formula	symmetry	functional	result
MgVO$_2$	P2/m, #10	DFT (r2SCAN)	conventional cell volume (Z = 5) 191.0 Å³; volume per atom 9.550 Å³
Y$_3$PtAl$_3$Si$_2$	P$\bar{6}$2m, #189	SG4	cell volume 169.9 Å³; number of formula units Z 1; volume per atom 18.88 Å³